Simulation summary

GaAlSb2 (No. 115), p-type transport by PBEsol on HSE06 bands+SOC -> μ_drift (300 K) 670 cm² V⁻¹ s⁻¹, weighted mobility (T = 300 K) 210 cm² V⁻¹ s⁻¹, diffusivity at 300 K 17 cm²/s, carrier momentum relaxation time τ_m at T = 300 K 130 fs, acoustic-phonon resistivity share ρ_ac/ρ to the nearest 5% 25, conductivity mass (300 K) 0.35 m_e